Computed values

Crystal & Symmetry & Functional & Volume of the conventional unit cell [Å³] & Number of atoms in the cell \\
\hline
Sr2Ti6N9 & P-31m & r²SCAN & 200.6 & 17 \\